First-principles data

We ran PET-MAD-S 1.6+D3(BJ) (machine-learned potential) on PtCa$_{2}$Se (R$\bar{3}$m) and found that its unit cell volume (hexagonal axes) is 297.8 Å³, its number of atoms in the cell is 12 and its volume per atom is 24.81 Å³.

We ran DFT (PBEsol) on LaScO$_{3}$ (lanthanum scandate) (R$\bar{3}$c) and found that its unit-cell volume (hexagonal axes) is 392.2 Å³ and its number of atoms in the cell is 30.

When Sn$_{8}$NiCo (C222) is calculated with SevenNet-l3i5 (machine-learned potential), the unit cell volume (Z = 2) is 459.6 Å³.

When PtPdLu$_{2}$P$_{2}$ (Cm) is calculated with r2SCAN meta-GGA, the unit cell volume is 216.9 Å³ and the number of atoms in the cell is 12.

We ran DFT (PBE) on InBi (P63/mmc) and found that its unit cell volume (4 atoms) is 127.9 Å³.

We ran LAK on HfSiC$_{2}$ (R3m) and found that its volume of the unit cell (hexagonal axes, 12 atoms) is 160.1 Å³.

We ran rVV10 on monoclinic KClO3 (P21/m) and found that its unit cell volume is 168.3 Å³ and its number of formula units Z is 2.

We ran r²SCAN+rVV10 on HgP$_{2}$ (P$\bar{3}$m1) and found that its unit-cell volume is 68.55 Å³ and its number of formula units Z is 1.